{"compound": "F6 Pd1 Tl2", "space_group": "#225", "method": "r²SCAN+rVV10", "net spin moment [μB per atom]": 0.00}
{"compound": "OI-TiO2", "method": "HSE", "calculated direct band gap [eV]": 3.80, "experiment": "band gap 3.0 eV (brookite)"}
{"compound": "BiFe2OsO8", "space_group": "Cmmm", "method": "r²SCAN+U", "Vzz(Bi) [×10²¹ V/m²]": 36.8, "(Vxx − Vyy)/Vzz at the Bi site": 0.64, "unsigned quadrupole coupling constant (QCC) of Bi [MHz]": 375, "max. NQR freq. (Bi) [MHz]": 60.4, "Vzz(Fe) [×10²¹ V/m²]": 2.86, "(Vxx − Vyy)/Vzz at the Fe site": 0.21}
{"compound": "Co1 S3 Sb1", "space_group": "#12", "system": "two-dimensional crystal, 2 layers", "method": "r²SCAN+rVV10", "energy of cleavage [J m⁻²]": 0.36}
{"compound": "Ge1 Nb1 Zr2", "space_group": "#123", "method": "r²SCAN", "mean Bader charge on zirconium atoms [e]": 0.98, "mean Bader charge on niobium atoms [e]": -0.50, "mean Bader charge on germanium atoms [e]": -1.45}
{"compound": "Al8 Si1", "space_group": "#139", "method": "r²SCAN", "calculated VBM–CBM gap [eV]": 0.00}
{"compound": "Al1 Ga3 Mg2 O8", "space_group": "#160", "system": "neutral O monovacancy (next to 1 Al and 3 Ga), 28-atom cell", "method": "HSE", "calculated widest DOS gap near the Fermi level EF [eV]": 2.109, "calculated energy of the lowest unoccupied state relative to the highest occupied state [eV]": 2.109}
{"compound": "Sn(101)/Ti3B4(001) interface", "method": "r²SCAN+rVV10", "ideal work of separation [J m⁻²]": 3.04, "minimum interfacial distance [Å]": 2.71, "Φ(Sn) − Φ(Ti3B4) [eV]": 0.200}
{"compound": "Ca2Ag3F8", "space_group": "C2/m", "method": "HSE", "largest absolute integrated magnetization in any Ag atomic sphere [Bohr magnetons]": 0.31}
{"compound": "In1 O9 P3", "space_group": "#9", "method": "r²SCAN", "density of states effective mass for electrons [m_0]": 0.59, "conduction-band effective DOS at room temperature [cm⁻³]": 1.2e+19, "E_CB2 − E_CB1 [eV]": 1.33, "effective mass of holes [m_0]": 9.5, "hole DOS mass mdh [m_0]": 9.3, "hole effective density of states (Nv) at room temperature [cm⁻³]": 7.1e+20}
{"compound": "P14 Si8 Sr3", "space_group": "#14", "method": "r²SCAN", "hole effective mass along the c axis [m_0]": 0.37, "b-axis hole effective mass [m_0]": 0.39, "hole effective mass perpendicular to the bc plane [m_0]": 5.3}
{"compound": "Al2 Mg1 Ru2", "space_group": "#127", "method": "r²SCAN", "color coordinate L*": 76, "CIELAB red-green coordinate a*": 1, "CIELAB b* (+ yellow, − blue)": 13, "CIELAB chroma C*": 13}